orthorhombic La3 O16 V4 Y1 (space group C222, orthorhombic) by r2SCAN → ε∞ 3.93, phonon contribution to the static permittivity 8.12, real part of the refractive index 1.98, birefringence δ 0.203, sub-bandgap reflectance 0.109, clamped-ion polarisability 41.7 Å³ per formula unit